Computed values

According to DFT (r2SCAN), IrPd4Pt4 (I4/mmm) has a Curie temp. of 366 K, a TMF of 464 K, a θCW of 418 K and an energy span of the magnon dispersion of 815 meV.
At the r2SCAN+U level, Sr₅Cr₃O₁₂Cl (P6₃) shows a Curie temp. of 6.2 K, a TMF of 7.8 K, a θCW of 7.8 K, an energy span of the magnon dispersion of 6.9 meV, a spin wave stiffness parameter Dsw of 21 meV Å² and an exchange stiffness of 0.08 pJ/m.
According to DFT (r2SCAN), BaNbV₂O₈ (C2/m) has a Curie temp. of 94 K, a TMF of 321 K, a θCW of 318 K and an energy span of the magnon dispersion of 921 meV.
At the DFT (r2SCAN) level, AgNiSe₂ (R-3m) shows a Curie temp. of 184 K.